Ca2Pt2Ag [Immm] by r2SCAN -> convex hull distance ΔE_hull 0.0 meV atom⁻¹, E_coh 4.50 eV/atom, total DOS at the Fermi energy 0.31 per eV per atom, bare Sommerfeld coefficient 3.65 mJ/(mol K²), density ρ 8.90 g/cc, formation energy per atom including spin-orbit coupling -0.787 eV/atom
Ta₃MoC₄ [Pm3̄m] by PBEsol+DMFT -> γ 8.552 mJ/(mol K²)